With r²SCAN+rVV10, we obtain for Rb5Au2OCl in No. 71 a me*[100] of 0.63 m_0, an electron mass parallel to the b-axis of 0.77 m_0 and an effective mass of electrons along the crystallographic c axis of 1.5 m_0. Calculations on the zirconium niobium indium carbide Zr4Nb2In3C3 in No. 15 with r2SCAN yield a Vzz(Nb) of 5.52 ×10²¹ V/m², an asymmetry parameter of the electric field gradient at Nb of 0.24, a magnitude of CQ(Nb) of 42.7 MHz and a highest ν_NQR(Nb) of 7.09 MHz. Calculations on the lithium silver mercury chloride LiAgHgCl4 in No. 74 with r2SCAN yield an energy above the ground-state hull of 28 meV atom⁻¹, a cohesive energy of the solid of 2.53 eV/atom, a crystal density of 4.56 g/cc and a SOC-corrected formation energy of -1.085 eV/atom. With r2SCAN, we obtain for the (001) surface of Ca4Ni3C5 in C2/m (ending in Ca over C) a surface energy γ of 0.9 J m⁻². Calculations on Sr2CrO3Br in No. 129 with r²SCAN+U+rVV10 yield a single-axis rms displacement u_rms (Sr, 0 K) of 0.039 Å, a single-axis rms displacement u_rms (Cr, 0 K) of 0.037 Å, a single-axis rms displacement u_rms (O, 0 K) of 0.059 Å and a single-axis rms displacement u_rms (Br, 0 K) of 0.045 Å. Calculations on NaCoAsCl6 in No. 149 with HSE06 yield a calculated minimum direct energy gap of 3.70 eV. Calculations on the (100) face of strontium germanate (SrGeO3) in No. 14 (outermost layer O, subsurface Sr, from the bulk band edges) with r2SCAN yield a CBM depth below vacuum of 1.1 eV. Calculations on conduction electrons in Ba2SrB2S6 in No. 12 with r²SCAN + SOC yield a maximum S²σ/τ at room temperature of 7.6 ×10¹⁰ W/(m K² s), a maximum S²σ/τ at 600 K of 19 ×10¹⁰ W/(m K² s) and a maximum S²σ/τ at 900 K of 28 ×10¹⁰ W/(m K² s). Calculations on Cs2K2ZnSb2 in R-3m with PBEsol yield an elastic Debye temperature θD of 124.9 K. With r²SCAN+rVV10, we obtain for the (111) surface of Ti2Co2SnTe in I-42d (no spin) (remark: may be polar) a surface energy γ of 2.2 J m⁻². Calculations on the (11-20) surface of CaP in P-62m (ending in Ca over 2 Ca and 6 P, from the bulk band edges) with r2SCAN (remark: The ionisation energy lies outside the usual range, so it may be wrong) yield a CBM depth below vacuum of 1.1 eV. Calculations on intermetallic La2MgPt3Ga4 in No. 115 with r2SCAN yield a real part ε1 of the complex permittivity for 633 nm light of -5.2 and an imaginary dielectric function ε2(633 nm) of 13.